Calculated properties

## Sc4GaGeN2 in P-6m2
r²SCAN results
principal component of the electric field gradient at the gallium site: -18.5 ×10²¹ V/m²
asymmetry parameter of the electric field gradient at Ga: 0.00
unsigned quadrupole coupling constant (QCC) of Ga: 76.6 MHz
Ga NQR frequency ν_NQR (highest line): 38.3 MHz
principal component of the electric field gradient at the germanium site: -23.7 ×10²¹ V/m²
asymmetry parameter of the electric field gradient at Ge: 0.00

## CaLa₄Pt₄ in I4/m, #87
r²SCAN results
Im ε_inter at ħω = 3 eV: 6.5
Im ε_inter at ħω = 5 eV: 5.9